1. W2B (I4/mcm, tetragonal): HSE06 conventional cell volume 146.2 Å³, number of formula units Z 4
2. CsOsWO6 (Imma): r²SCAN unit cell volume (Z = 4) 541.4 Å³
3. PtGe2 (Fm-3m, cubic): WC conventional cell volume (12 atoms) 217.0 Å³
4. zinc-blende SnGe: r²SCAN unit cell volume (8 atoms) 230.3 Å³